DFT results

monoclinic RhCuCa3O6 [C2/c] | r²SCAN shifted to the HSE06 gap | refractive index at 44° from [001] at a wavelength of 589 nm: 1.35 | refractive index nb at 589 nm: 1.26 | refractive index at 589 nm in a direction 44° from the a axis: 1.97
monoclinic ordered Cd0.4Hg0.4Zn0.2Se [Cm] | PET-MAD-S 1.6 (machine-learned potential) | wavenumber of the lowest-lying optical phonon at the Brillouin zone centre (negative if imaginary): 20.97 cm^-1